Calculations on the gallium phosphide GaP with GGA-PBEsol yield a unit cell volume of 160.8 Å³, a number of formula units Z of 4 and a volume per atom of 20.09 Å³. Calculations on the rubidium gallium fluoride RbGaF4 [I-4m2] with revPBE yield a volume of the conventional unit cell of 250.1 Å³ and a number of formula units Z of 2. Calculations on intermetallic Zr6PdAl2 [P-62m] with r²SCAN yield a unit-cell volume of 188.2 Å³ and a number of atoms in the cell of 9. With r2SCAN+rVV10, we obtain for the thallium selenide Tl2Se [R-3m] a unit cell volume (hexagonal axes, Z = 6) of 576.0 Å³ and a volume per atom of 32.00 Å³. With r²SCAN, we obtain for the barium indium aluminum silicide BaInAlSi [Amm2] a volume of the conventional unit cell (Z = 4) of 424.6 Å³ and a volume per atom of 26.54 Å³. With MACE-MPA-0 (machine-learned potential), we obtain for the lithium platinum hydride Li2PtH4 [I4/mmm] a unit-cell volume (Z = 2) of 139.4 Å³. Calculations on the zirconium niobium oxide Zr2NbO6 [P-3m1] with GGA-PBE yield a cell volume of 97.49 Å³ and a number of atoms in the cell of 9. With r²SCAN, we obtain for the zinc tungsten nitride ZnWN2 [P63/mmc] a unit cell volume (Z = 2) of 78.64 Å³. Calculations on Zr2CN [R-3m] with r²SCAN yield a cell volume V (hexagonal axes, Z = 3) of 151.0 Å³ and a volume per atom of 12.58 Å³. With SG4, we obtain for the rubidium telluride Rb2Te [P4/nmm] a cell volume V of 278.0 Å³ and a number of formula units Z of 2. Calculations on SC16 GaAs [Pa-3] with r²SCAN yield a volume of the unit cell of 337.3 Å³, a number of atoms in the cell of 16 and a volume per atom of 21.08 Å³. Calculations on CaBaB8O14 [Pm] with GGA-PBEsol yield a unit cell volume of 203.3 Å³ and a number of formula units Z of 1. Calculations on ZrZn2Ga [P4/mmm] with r²SCAN yield a unit cell volume of 65.56 Å³ and a number of atoms in the cell of 4. Calculations on the copper titanium fluoride Cu2TiF6 [P-31m] with r2SCAN+rVV10 yield a unit cell volume of 104.0 Å³, a number of formula units Z of 1 and a volume per atom of 11.56 Å³. Calculations on Al2Bi2Ag2S3Cl8 [P-62c] with r2SCAN+rVV10 yield a unit cell volume of 905.8 Å³ and a number of atoms in the cell of 34. With HSE06, we obtain for B2PSb [I-42d] a volume of the unit cell of 229.1 Å³, a number of atoms in the cell of 16 and a volume per atom of 14.32 Å³. With GGA-PBEsol, we obtain for the molybdenum carbide Mo6C5 [C2/m] a cell volume of 243.2 Å³ and a number of formula units Z of 2. Calculations on GeInSbS4 [R3m] with rev-vdW-DF2 yield a volume of the unit cell (hexagonal axes) of 474.4 Å³, a number of formula units Z of 3 and a volume per atom of 22.59 Å³. Calculations on Ti2BS [R-3m] with GGA-PBEsol yield a unit cell volume (hexagonal axes, 12 atoms) of 155.2 Å³. Calculations on monoclinic Y2O3 [C2/m] with GGA-PBE yield a cell volume of 419.1 Å³ and a number of formula units Z of 6. Calculations on SrPd2Sb2 [P4/nmm] with r²SCAN yield a volume of the conventional unit cell (Z = 2) of 234.6 Å³. With MEAM (force field), we obtain for intermetallic Fe5Pt3 [I-4m2] a volume of the conventional unit cell (16 atoms) of 208.1 Å³. With BEEF-vdW, we obtain for rutile GeO2 [P42/mnm] a unit-cell volume of 58.74 Å³, a number of formula units Z of 2 and a volume per atom of 9.790 Å³. With LDA, we obtain for the calcium technetium oxide CaTc2O8 [P-3m1] a volume of the conventional unit cell of 157.9 Å³ and a number of formula units Z of 1.